Calculations on Mn2Pd4GaSn (R-3m) with DFT (r2SCAN) yield an energy above the hull (EAH) of 9 meV per atom, an atomisation energy per atom of 4.18 eV/atom, a N(E_F) of 0.34 per eV per atom, a γ_band of 6.48 mJ/(mol K²), a mass density of 9.70 g/cm³ and a ΔH_f (incl. SOC) of -0.551 eV/atom.
With DFT (r2SCAN), we obtain for Rh3Ir3Pt (R-3) an energy above the hull (EAH) of 36 meV per atom, an atomisation energy per atom of 6.20 eV/atom, a N(E_F) of 1.08 per eV per atom, a γ_band of 17.78 mJ/(mol K²), a mass density of 18.12 g/cm³ and a ΔH_f (incl. SOC) of -0.013 eV/atom.
With DFT (r2SCAN), we obtain for Ca2Au5Si3 (Cmc21) an energy above the hull (EAH) of 77 meV per atom, an atomisation energy per atom of 3.99 eV/atom, a N(E_F) of 0.33 per eV per atom, a γ_band of 7.8 mJ/(mol K²), a mass density of 9.97 g/cm³ and a ΔH_f (incl. SOC) of -0.479 eV/atom.
Calculations on SrAu2Bi3 (C2/m) with r2SCAN+rVV10 yield an energy above the hull (EAH) of 75 meV per atom, an atomisation energy per atom of 3.22 eV/atom, a N(E_F) of 0.57 per eV per atom, a γ_band of 8.10 mJ/(mol K²), a mass density of 10.98 g/cm³ and a ΔH_f (incl. SOC) of -0.348 eV/atom.
Calculations on CaMg2Rh2 (P4/mbm) with DFT (r2SCAN) yield an energy above the hull (EAH) of 73 meV per atom, an atomisation energy per atom of 3.64 eV/atom, a N(E_F) of 0.30 per eV per atom, a γ_band of 3.50 mJ/(mol K²) and a mass density of 5.53 g/cm³.
With DFT (r2SCAN), we obtain for Sc3Co2 (P-3m1) an energy above the hull (EAH) of 153 meV per atom, an atomisation energy per atom of 4.39 eV/atom, a N(E_F) of 0.65 per eV per atom, a γ_band of 7.60 mJ/(mol K²) and a mass density of 4.70 g/cm³.
Calculations on LaPd3P2 (C2/m) with DFT (r2SCAN) yield an energy above the hull (EAH) of 20 meV per atom, an atomisation energy per atom of 4.83 eV/atom, a N(E_F) of 0.42 per eV per atom, a γ_band of 6.00 mJ/(mol K²) and a mass density of 8.31 g/cm³.
With DFT (r2SCAN), we obtain for Hf3Mo3AsP2 (P-62m) an energy above the hull (EAH) of 76 meV per atom, an atomisation energy per atom of 5.95 eV/atom, a N(E_F) of 0.37 per eV per atom, a γ_band of 7.83 mJ/(mol K²), a mass density of 11.01 g/cm³ and a ΔH_f (incl. SOC) of -0.883 eV/atom.
Calculations on Ca2PtZn2 (C2/c) with DFT (r2SCAN) yield an energy above the hull (EAH) of 42 meV per atom, an atomisation energy per atom of 3.16 eV/atom, a N(E_F) of 0.40 per eV per atom, a γ_band of 4.75 mJ/(mol K²), a mass density of 6.24 g/cm³ and a ΔH_f (incl. SOC) of -0.586 eV/atom.
Calculations on HfTaV2Ge2 (P4mm) with DFT (r2SCAN) yield an energy above the hull (EAH) of 16 meV per atom, an atomisation energy per atom of 5.81 eV/atom, a N(E_F) of 0.40 per eV per atom, a γ_band of 5.64 mJ/(mol K²), a mass density of 10.64 g/cm³ and a ΔH_f (incl. SOC) of -0.572 eV/atom.
With DFT (r2SCAN), we obtain for Mg2PdAu4Zn (P4/mmm) an energy above the hull (EAH) of 51 meV per atom, an atomisation energy per atom of 3.29 eV/atom, a N(E_F) of 0.31 per eV per atom, a γ_band of 5.84 mJ/(mol K²), a mass density of 12.69 g/cm³ and a ΔH_f (incl. SOC) of -0.463 eV/atom.
Calculations on NaLi5Sn4 (R3m) with DFT (r2SCAN) yield an energy above the hull (EAH) of 98 meV per atom, an atomisation energy per atom of 2.47 eV/atom, a N(E_F) of 0.23 per eV per atom, a γ_band of 5.5 mJ/(mol K²), a mass density of 3.97 g/cm³ and a ΔH_f (incl. SOC) of -0.271 eV/atom.